First-principles data

Crystal & Space group & Method & Logarithmic derivative of the magnetic moment with respect to volume & Bulk modulus under hydrostatic loading [GPa] \\
\hline
ordered Hf₀.₈Ti₀.₂N & I4/m & r2SCAN & 6.12 & 274 \\
Sc₄Co₂PdZn & R3̄m & r2SCAN & 1.30 & 97.3 \\
Ce2Zn5Pb & Cmcm & r2SCAN & 0.55 & 66.3 \\
GdScGe & I4/mmm & r2SCAN & 0.02 & 74.2 \\